Computed values

With DFT (r2SCAN), we obtain for the (001) surface of Tm2Al3Si2 [C2/m] (ending in half a plane of Al over Al and Tm) an isotropic surface stress f (tensile positive) of 0.6 N/m.
Calculations on L12 Mn3Ge [Pm-3m] (at 300 K) with DFT (r2SCAN) yield a cubic anharmonic force as a percentage of the harmonic force at classical thermal displacements of 16, a percentage of the inverse lifetime of heat-carrying phonons due to four-phonon collisions of 11 and a percentage of lattice thermal conductivity from wave-like tunnelling of 1.